DFT results

According to r2SCAN, Mn2FeCoAl4 (space group C2/m) has a conventional cell volume (Z = 2) of 205.4 Å³.

At the r²SCAN+rVV10 level, PtLaGe2Si (space group I4mm) shows a unit cell volume of 193.8 Å³, a number of atoms in the cell of 10 and a volume per atom of 19.38 Å³.

At the r2SCAN level, Co2Fe (space group P-3m1) shows a conventional cell volume of 67.57 Å³ and a number of atoms in the cell of 6.

According to r2SCAN, ZnNiLa (space group P-62m) has a unit cell volume of 177.3 Å³ and a number of formula units Z of 3.

According to MACE-MPA-0 (machine-learned potential), tungsten silicide (WSi2) (space group Fm-3m) has a volume of the conventional unit cell of 195.4 Å³, a number of atoms in the cell of 12 and a volume per atom of 16.28 Å³.

At the r²SCAN+D4 level, ZrIBr (space group Pmma) shows a cell volume V of 343.7 Å³ and a number of formula units Z of 4.

At the PET-MAD-S 1.6 (machine-learned potential) level, TaSbO5 (space group I4mm) shows a unit cell volume (Z = 2) of 256.2 Å³.

According to PBE+D3(BJ), InGaSe2 (space group R3m) has a cell volume (hexagonal axes) of 322.0 Å³ and a number of formula units Z of 3.

At the N12 level, Al2CaSb2 (space group R-3m) shows a cell volume V (hexagonal axes, Z = 3) of 409.0 Å³ and a volume per atom of 27.27 Å³.

At the PET-MAD-S 1.6 (machine-learned potential) level, PbSi5GeC5 (space group Cm) shows a volume of the unit cell of 313.2 Å³, a number of atoms in the cell of 24 and a volume per atom of 13.05 Å³.

At the HSE06 level, magnesium boronitride (Mg3BN3) (space group P6_3/mmc) shows a unit cell volume (14 atoms) of 173.0 Å³ and a volume per atom of 12.36 Å³.

At the PBEsol level, Hf3YN4 (space group R-3m) shows a conventional cell volume (hexagonal axes, Z = 3) of 287.8 Å³.

According to r2SCAN, dicobalt boride (Co2B) (space group I4/mcm) has a cell volume V of 103.2 Å³, a number of formula units Z of 4 and a volume per atom of 8.597 Å³.

According to PBEsol, Nb2SeC (space group Imm2) has a unit cell volume (8 atoms) of 113.7 Å³.

At the PET-OMat-S (machine-learned potential) level, AlCr2V3 (space group P4/mmm) shows a unit cell volume (6 atoms) of 78.53 Å³.

At the r2SCAN level, TaZrN3 (space group Pnma) shows a cell volume (Z = 4) of 212.4 Å³.

At the PET-MAD-S 1.6 (machine-learned potential) level, Zr2YN3 (space group P-3m1) shows a conventional cell volume of 77.04 Å³, a number of atoms in the cell of 6 and a volume per atom of 12.84 Å³.

At the LDA level, monoclinic AlGaO3 shows a volume of the conventional unit cell of 192.7 Å³ and a number of atoms in the cell of 20.

At the r2SCAN level, Ni3Mn2Si3 (space group P2_1/m) shows a conventional cell volume (64 atoms) of 769.3 Å³.

At the PET-OMat-S (machine-learned potential) level, V5W2N7 (space group P-6m2) shows a cell volume of 128.3 Å³ and a number of formula units Z of 1.

At the r²SCAN+rVV10 level, MnCoI (space group F-43m) shows a unit-cell volume of 206.8 Å³ and a number of atoms in the cell of 12.

At the PET-OMat-S (machine-learned potential) level, GaPt2Sc (space group Fm-3m) shows a unit cell volume of 263.9 Å³, a number of atoms in the cell of 16 and a volume per atom of 16.49 Å³.

At the N12 level, Zn4CsPAs2 (space group P4/mmm) shows a conventional cell volume of 174.4 Å³ and a number of formula units Z of 1.

According to r2SCAN, AlB (space group R-3m) has a unit cell volume (hexagonal axes) of 155.2 Å³ and a number of atoms in the cell of 12.